| crystal | functional | spin moment per Co atom [μB] |
|---|---|---|
| ε-CoSi | RPBE | 0.00 |